DFT results

Q: What does DFT-PBEsol give for Al$_4$Ga$_4$P$_3$As$_4$Sb (Pm, no. 6)?
A: The estimated Vickers hardness (empirical correlation) is 6.312 GPa, the v$_L$ (polycrystal) is 5.559 km/s, the transverse sound velocity v$_t$ of the polycrystalline aggregate is 3.171 km/s and the θ$_D$ from the mean sound velocity is 371.6 K.